time-dependent r2SCAN gives RhOs in P-6m2 an energy of the dominant peak in the electron energy-loss spectrum from time-dependent DFT of 31.8 eV. time-dependent LDA predicts that TcRe3 in P63/mmc has an energy of the dominant peak in the electron energy-loss spectrum from time-dependent DFT of 28.6 eV. time-dependent LDA predicts that Rh6MgP4 in P-6m2 has an energy of the dominant peak in the electron energy-loss spectrum from time-dependent DFT of 23.7 eV. time-dependent r2SCAN gives Al7Li in Fm-3m an energy of the dominant peak in the electron energy-loss spectrum from time-dependent DFT of 15.1 eV. time-dependent r2SCAN gives BeK4P2 in R-3m an energy of the dominant peak in the electron energy-loss spectrum from time-dependent DFT of 10.3 eV. time-dependent LDA gives HfBe2N2 in P63/mmc an energy of the dominant peak in the electron energy-loss spectrum from time-dependent DFT of 23.4 eV. time-dependent LDA predicts that Cs3AlCl6 in Fm-3m has an energy of the dominant peak in the electron energy-loss spectrum from time-dependent DFT of 21.8 eV. time-dependent LDA predicts that Os2Zr in Fd-3m has an energy of the dominant peak in the electron energy-loss spectrum from time-dependent DFT of 23.0 eV. time-dependent LDA predicts that Li5S2Cl in R3m has an energy of the dominant peak in the electron energy-loss spectrum from time-dependent DFT of 17.2 eV. time-dependent LDA gives Re3BeAlSi4 in Cm an energy of the dominant peak in the electron energy-loss spectrum from time-dependent DFT of 22.3 eV. time-dependent r2SCAN predicts that Ir3HfB in Pm-3m has an energy of the dominant peak in the electron energy-loss spectrum from time-dependent DFT of 26.2 eV. time-dependent LDA gives GaMo8Hf in R-3m an energy of the dominant peak in the electron energy-loss spectrum from time-dependent DFT of 23.4 eV. time-dependent LDA predicts that MgBa2Cl6 in Fm-3m has an energy of the dominant peak in the electron energy-loss spectrum from time-dependent DFT of 23.8 eV. time-dependent LDA gives PbCl4 in P-43m an energy of the dominant peak in the electron energy-loss spectrum from time-dependent DFT of 19.9 eV. time-dependent LDA predicts that Be4VC3 in P63/mmc has an energy of the dominant peak in the electron energy-loss spectrum from time-dependent DFT of 24.0 eV. time-dependent LDA predicts that VRh3 in Pm-3m has an energy of the dominant peak in the electron energy-loss spectrum from time-dependent DFT of 29.9 eV.